crystal, space group, case, functional, result
Ba3Fe2RuO9, P-3m1, -, r2SCAN+U, energy above the convex hull 7 meV atom⁻¹; N(EF) 0.44 per eV per atom; bare electronic specific heat coefficient γ 15.5 mJ/(mol K²); volumetric mass density 6.52 g/cc
Mo2P3, P-6m2, -, PBEsol+DMFT, linear specific heat coefficient γ 2.845 mJ/(mol K²)
praseodymium vanadate (PrVO4), I41/a, -, first-order quasi-harmonic phonons in HSE06 (with r2SCAN's k-mesh correction), "average linear thermal expansion coefficient at 300 K (HSE06) 7.3 ppm/K; mean αL (HSE06, 300–1000 K) 8.3 ppm/K; average Grüneisen parameter at 300 K (HSE06) 1.26; isochoric temperature derivative of pressure at 300 K from the HSE06 hybrid functional 2.98 MPa/K; KR (300 K, HSE06) 134.4 GPa; constant-pressure heat capacity Cp at 300 K (HSE06) 112.8 J/(mol K)"
Na2CuSnCl6, R3, at 1 GPa, PBEsol+DMFT, linear specific heat coefficient γ 7.46 mJ/(mol K²)